Computed values

formula & symmetry & system & method & result \\
\hline
ClCs$_6$Ho$_{21}$S$_{34}$ & C2/m & - & r2SCAN+rVV10 & heat of formation -2.37 eV/atom \\
ZrB$_{12}$(100)/NbP(001) & - & - & r2SCAN+rVV10 & minimum interfacial distance 2.15 angstrom; ΔΦ (film relative to the substrate) 0.671 eV \\
beta-ZrSi & Cmcm & Cd substituting for Zr, 8.33% Cd & DFT (r2SCAN) & length of lattice vector a 3.795 angstrom; unit-cell parameter b 9.946 angstrom; cell length c 3.762 angstrom; mean dopant–neighbour distance over the 7 closest atoms 2.898 angstrom; relative change in volume per atom 0.721 % \\
HfSSe$_7$Sn$_3$ & P3m1 & (0001) in-plane biaxial strain of +1.2% & rVV10 & softest optical mode frequency at q = 0 (negative if unstable) 14.94 cm-1 \\